Formula	Symmetry	Method	Result
TaNb4N5	P-6m2	DFT-PBEsol	volume of the unit cell 106.5 Å³; number of formula units Z 1; volume per atom 10.65 Å³
LiYbW2O8	P2/c	DFT-HSE06	conventional cell volume (Z = 2) 289.4 Å³
LaTaO₄	P4̄m2	DFT-r2SCAN	unit cell volume (Z = 1) 75.25 Å³
W₃Ta	P4₂/mmc	DFT-PBEsol	conventional cell volume 130.9 Å³; number of atoms in the cell 8